formula & symmetry & functional & result \\
\hline
Li1 Na1 Se6 Ta2 & R32 & BLYP & cell volume (hexagonal axes) 742.7 Å³; number of formula units Z 3 \\
Bi1 Ni3 Pb1 S2 & R3̄m & r²SCAN & conventional cell volume (hexagonal axes) 371.1 Å³; number of atoms in the cell 21; volume per atom 17.67 Å³ \\
FeAl2(PO4)3 & P-1 & r2SCAN+U & unit cell volume (Z = 2) 384.1 Å³ \\
In3GaSb4 & Amm2 & r2SCAN+D3(BJ) & volume of the unit cell (16 atoms) 525.1 Å³; volume per atom 32.82 Å³ \\
Ba1 O3 Zr1 & I4/mcm & GGA-PBEsol & unit-cell volume 294.6 Å³; number of atoms in the cell 20 \\
Ni1 Pt1 Si1 & P3m1 & GGA-PBE & volume of the conventional unit cell 82.52 Å³; number of atoms in the cell 6; volume per atom 13.75 Å³ \\
Ir1 O5 W1 & Amm2 & rSCAN & volume of the conventional unit cell (14 atoms) 183.5 Å³ \\
Ag2 Rh1 Sr4 & C2/m & MACE-MPA-0 (machine-learned potential) & cell volume V 480.4 Å³; number of formula units Z 2; volume per atom 34.31 Å³ \\
SbTaO4 & Cmc21 & GGA-PBEsol & volume of the unit cell 329.1 Å³; number of atoms in the cell 24 \\
Mo1 Ni3 Pt4 & I4/mmm & GGA-PBEsol & cell volume 213.4 Å³; number of atoms in the cell 16 \\
Mg4Zn7Al10 & P-3 & r²SCAN & cell volume 342.1 Å³; number of formula units Z 1 \\
B2 Cs1 Nb1 O6 & Pmn2₁ & optB86b-vdW & unit-cell volume 293.4 Å³; number of atoms in the cell 20; volume per atom 14.67 Å³ \\